| Crystal | Symmetry | Method | Result |
|---|---|---|---|
| Ba2SrCaPd | P4/mmm | DFT (r2SCAN) | principal EFG component V_zz at the Ba site -7.98 ×10²¹ V/m²; Ba-site field-gradient asymmetry parameter 0.31; magnitude of e²qQ/h at the Ba site 45.5 MHz; highest zero-field quadrupole resonance frequency of the Ba nuclei 23.1 MHz; principal EFG component V_zz at the Ca site -3.98 ×10²¹ V/m²; Ca-site field-gradient asymmetry parameter 0.00 |
| Al1 Cr1 Mg14 O16 | Pmmm, orthorhombic | hybrid DFT (HSE06) | calculated VBM–CBM gap 0.80 eV |